{"compound": "YAl2", "space_group": "Fd-3m", "method": "r2SCAN", "field gradient Vzz (Y) [×10²¹ V/m²]": 0.00, "field gradient Vzz (Al) [×10²¹ V/m²]": 1.19, "field gradient's asymmetry (Al)": 0.00, "quadrupole coupling size (Al) [MHz]": 4.23, "highest NQR line (Al) [MHz]": 1.27}
{"compound": "LuSeI", "space_group": "Pmmn, orthorhombic", "method": "r2SCAN+rVV10", "field gradient Vzz (Lu) [×10²¹ V/m²]": 1.77, "field gradient's asymmetry (Lu)": 0.59, "quadrupole coupling size (Lu) [MHz]": 149, "highest NQR line (Lu) [MHz]": 30.8, "field gradient Vzz (Se) [×10²¹ V/m²]": 2.07, "field gradient's asymmetry (Se)": 0.40}
{"compound": "VNiPt2", "space_group": "Pmmn, orthorhombic", "method": "r2SCAN", "field gradient Vzz (V) [×10²¹ V/m²]": 1.86, "field gradient's asymmetry (V)": 0.04, "quadrupole coupling size (V) [MHz]": 2.34, "highest NQR line (V) [MHz]": 0.501, "field gradient Vzz (Ni) [×10²¹ V/m²]": 2.61, "field gradient's asymmetry (Ni)": 0.62}
{"compound": "In3Ga3Sn", "space_group": "R-3", "method": "r2SCAN", "field gradient Vzz (In) [×10²¹ V/m²]": 4.74, "field gradient's asymmetry (In)": 0.43, "quadrupole coupling size (In) [MHz]": 88.6, "highest NQR line (In) [MHz]": 14.5, "field gradient Vzz (Ga) [×10²¹ V/m²]": 3.60, "field gradient's asymmetry (Ga)": 0.40}
{"compound": "gamma-Na2UF6", "method": "r2SCAN+U", "field gradient Vzz (Na) [×10²¹ V/m²]": 0.074, "field gradient's asymmetry (Na)": 0.47, "quadrupole coupling size (Na) [MHz]": 0.187, "highest NQR line (Na) [MHz]": 0.097}
{"compound": "CaLaCoNbO6", "space_group": "Pc", "method": "r2SCAN+U", "field gradient Vzz (Ca) [×10²¹ V/m²]": -2.17, "field gradient's asymmetry (Ca)": 0.25, "quadrupole coupling size (Ca) [MHz]": 2.15, "highest NQR line (Ca) [MHz]": 0.457, "field gradient Vzz (La) [×10²¹ V/m²]": -10.9, "field gradient's asymmetry (La)": 0.24}
{"compound": "TaMo2O6", "space_group": "P42nm", "method": "r2SCAN+U", "field gradient Vzz (Ta) [×10²¹ V/m²]": 15.2, "field gradient's asymmetry (Ta)": 0.36, "quadrupole coupling size (Ta) [MHz]": 1167, "highest NQR line (Ta) [MHz]": 247}
{"compound": "Ca2Ag2Al", "space_group": "C2/m, monoclinic", "method": "r2SCAN", "field gradient Vzz (Al) [×10²¹ V/m²]": 1.52, "field gradient's asymmetry (Al)": 0.04, "quadrupole coupling size (Al) [MHz]": 5.39, "highest NQR line (Al) [MHz]": 1.62}
{"compound": "Sc2Mg3Cu2", "space_group": "Cmmm, orthorhombic", "method": "r2SCAN", "field gradient Vzz (Sc) [×10²¹ V/m²]": 1.56, "field gradient's asymmetry (Sc)": 0.12, "quadrupole coupling size (Sc) [MHz]": 8.30, "highest NQR line (Sc) [MHz]": 1.78, "field gradient Vzz (Cu) [×10²¹ V/m²]": 5.31, "field gradient's asymmetry (Cu)": 0.77}
{"compound": "Y2IrCu", "space_group": "P21/m, monoclinic", "method": "r2SCAN", "field gradient Vzz (Cu) [×10²¹ V/m²]": -3.82, "field gradient's asymmetry (Cu)": 0.97, "quadrupole coupling size (Cu) [MHz]": 20.3, "highest NQR line (Cu) [MHz]": 11.7}
{"compound": "Cs3KCd2Pb2", "space_group": "Pm", "method": "r2SCAN", "field gradient Vzz (K) [×10²¹ V/m²]": 0.62, "field gradient's asymmetry (K)": 0.98, "quadrupole coupling size (K) [MHz]": 0.910, "highest NQR line (K) [MHz]": 0.522, "field gradient Vzz (Cd) [×10²¹ V/m²]": -22.7, "field gradient's asymmetry (Cd)": 0.27}
{"compound": "Cu2CdSiSe2S2", "space_group": "C2, monoclinic", "method": "r2SCAN", "field gradient Vzz (Si) [×10²¹ V/m²]": -0.37, "field gradient's asymmetry (Si)": 0.14, "field gradient Vzz (Se) [×10²¹ V/m²]": 22.5, "field gradient's asymmetry (Se)": 0.25, "field gradient Vzz (S) [×10²¹ V/m²]": 9.34, "field gradient's asymmetry (S)": 0.28}
{"compound": "MnFe2", "space_group": "I4/mmm, tetragonal", "method": "r2SCAN", "field gradient Vzz (Mn) [×10²¹ V/m²]": 0.05, "field gradient's asymmetry (Mn)": 0.00, "quadrupole coupling size (Mn) [MHz]": 0.407, "highest NQR line (Mn) [MHz]": 0.122, "field gradient Vzz (Fe) [×10²¹ V/m²]": 2.38, "field gradient's asymmetry (Fe)": 0.00}
{"compound": "K2EuNb5O15", "space_group": "Pbam, orthorhombic", "method": "r2SCAN", "field gradient Vzz (K) [×10²¹ V/m²]": 1.43, "field gradient's asymmetry (K)": 0.47, "quadrupole coupling size (K) [MHz]": 2.09, "highest NQR line (K) [MHz]": 1.08}
{"compound": "BaCoAm2S5", "space_group": "I4/mcm, tetragonal", "method": "r2SCAN", "field gradient Vzz (Ba) [×10²¹ V/m²]": -3.07, "field gradient's asymmetry (Ba)": 0.00, "quadrupole coupling size (Ba) [MHz]": 17.5, "highest NQR line (Ba) [MHz]": 8.75, "field gradient Vzz (Co) [×10²¹ V/m²]": -8.37, "field gradient's asymmetry (Co)": 0.00}
{"compound": "Zr2NiC", "space_group": "Cmcm, orthorhombic", "method": "r2SCAN", "field gradient Vzz (Ni) [×10²¹ V/m²]": -9.44, "field gradient's asymmetry (Ni)": 0.73, "quadrupole coupling size (Ni) [MHz]": 37.0, "highest NQR line (Ni) [MHz]": 20.1, "field gradient Vzz (C) [×10²¹ V/m²]": -0.91, "field gradient's asymmetry (C)": 0.03}
{"compound": "AgIrF6", "space_group": "C2/m, monoclinic", "method": "r2SCAN", "field gradient Vzz (Ag) [×10²¹ V/m²]": 5.67}
{"compound": "CsBaCoF6", "space_group": "Imma", "method": "r2SCAN+U", "field gradient Vzz (Cs) [×10²¹ V/m²]": -9.32, "field gradient's asymmetry (Cs)": 0.90, "quadrupole coupling size (Cs) [MHz]": 0.773, "highest NQR line (Cs) [MHz]": 0.151, "field gradient Vzz (Ba) [×10²¹ V/m²]": -10.0, "field gradient's asymmetry (Ba)": 0.80}
{"compound": "Sc8C3NSe3", "space_group": "R-3m, rhombohedral", "method": "r2SCAN", "field gradient Vzz (Se) [×10²¹ V/m²]": -5.83, "field gradient's asymmetry (Se)": 0.50}
{"compound": "Li3BiS3", "space_group": "R-3, rhombohedral", "method": "r2SCAN", "field gradient Vzz (Li) [×10²¹ V/m²]": -0.032, "field gradient's asymmetry (Li)": 0.71, "quadrupole coupling size (Li) [MHz]": 0.031, "highest NQR line (Li) [MHz]": 0.017, "field gradient Vzz (Bi) [×10²¹ V/m²]": -2.19, "field gradient's asymmetry (Bi)": 0.00}
{"compound": "Ni2O(BO3)", "space_group": "Pnma, orthorhombic", "method": "r2SCAN+U", "field gradient Vzz (B) [×10²¹ V/m²]": 2.86, "field gradient's asymmetry (B)": 0.25, "quadrupole coupling size (B) [MHz]": 2.81, "highest NQR line (B) [MHz]": 1.42}
{"compound": "CaLa2Ag", "space_group": "Immm, orthorhombic", "method": "r2SCAN", "field gradient Vzz (Ca) [×10²¹ V/m²]": 1.74, "field gradient's asymmetry (Ca)": 0.17, "quadrupole coupling size (Ca) [MHz]": 1.72, "highest NQR line (Ca) [MHz]": 0.367, "field gradient Vzz (La) [×10²¹ V/m²]": -18.6, "field gradient's asymmetry (La)": 0.23}
{"compound": "Zn3CoAl8O16", "space_group": "P-4m2", "method": "r2SCAN+U", "field gradient Vzz (Co) [×10²¹ V/m²]": -0.114, "field gradient's asymmetry (Co)": 0.00, "quadrupole coupling size (Co) [MHz]": 1.16, "highest NQR line (Co) [MHz]": 0.248}
{"compound": "CsCo2Cl6", "space_group": "C2/m, monoclinic", "method": "r2SCAN+U+rVV10", "field gradient Vzz (Cs) [×10²¹ V/m²]": -4.16, "field gradient's asymmetry (Cs)": 0.89, "quadrupole coupling size (Cs) [MHz]": 0.345, "highest NQR line (Cs) [MHz]": 0.068, "field gradient Vzz (Co) [×10²¹ V/m²]": 9.07, "field gradient's asymmetry (Co)": 0.05}
{"compound": "CsBe2TiF8", "space_group": "P-1, triclinic", "method": "r2SCAN+U", "field gradient Vzz (Cs) [×10²¹ V/m²]": 10.0, "field gradient's asymmetry (Cs)": 0.06, "quadrupole coupling size (Cs) [MHz]": 0.833, "highest NQR line (Cs) [MHz]": 0.178, "field gradient Vzz (Be) [×10²¹ V/m²]": -0.39, "field gradient's asymmetry (Be)": 0.21}
{"compound": "InRhF6", "space_group": "C2/m", "method": "r2SCAN+rVV10", "field gradient Vzz (In) [×10²¹ V/m²]": 8.89, "field gradient's asymmetry (In)": 0.79, "quadrupole coupling size (In) [MHz]": 166, "highest NQR line (In) [MHz]": 26.2, "field gradient Vzz (Rh) [×10²¹ V/m²]": 4.74, "field gradient's asymmetry (Rh)": 0.22}
{"compound": "Ba5Zn2", "space_group": "C2/c", "method": "r2SCAN", "field gradient Vzz (Zn) [×10²¹ V/m²]": 2.36, "field gradient's asymmetry (Zn)": 0.72, "quadrupole coupling size (Zn) [MHz]": 6.97, "highest NQR line (Zn) [MHz]": 1.93}
{"compound": "CaAg2Ga5", "space_group": "Immm, orthorhombic", "method": "r2SCAN", "field gradient Vzz (Ca) [×10²¹ V/m²]": 0.79, "field gradient's asymmetry (Ca)": 0.97, "quadrupole coupling size (Ca) [MHz]": 0.782, "highest NQR line (Ca) [MHz]": 0.150, "field gradient Vzz (Ag) [×10²¹ V/m²]": 4.60, "field gradient's asymmetry (Ag)": 0.12}
{"compound": "LuFe4Ge2", "space_group": "P42/mnm, tetragonal", "method": "r2SCAN", "field gradient Vzz (Ge) [×10²¹ V/m²]": -2.38, "field gradient's asymmetry (Ge)": 0.22, "quadrupole coupling size (Ge) [MHz]": 11.3, "highest NQR line (Ge) [MHz]": 1.87}
{"compound": "FeVO4", "space_group": "Imma, orthorhombic", "method": "r2SCAN+U", "field gradient Vzz (Fe) [×10²¹ V/m²]": 4.02, "field gradient's asymmetry (Fe)": 0.86, "field gradient Vzz (V) [×10²¹ V/m²]": -8.01, "field gradient's asymmetry (V)": 0.53, "quadrupole coupling size (V) [MHz]": 10.1, "highest NQR line (V) [MHz]": 2.10}
{"compound": "Y3PtAl3Sn2", "space_group": "P-62m, hexagonal", "method": "r2SCAN", "field gradient Vzz (Y) [×10²¹ V/m²]": 1.19, "field gradient Vzz (Al) [×10²¹ V/m²]": -1.75, "field gradient's asymmetry (Al)": 0.20, "quadrupole coupling size (Al) [MHz]": 6.20, "highest NQR line (Al) [MHz]": 1.85}
{"compound": "Zr12RhIn3", "space_group": "P4/mmm, tetragonal", "method": "r2SCAN", "field gradient Vzz (Rh) [×10²¹ V/m²]": 3.15, "field gradient's asymmetry (Rh)": 0.00}